Calculated properties

1. orthorhombic Cs2TiBr4I2 in Immm, no. 71: r2SCAN (remark: doubtful) electron band mass 2.11 m_e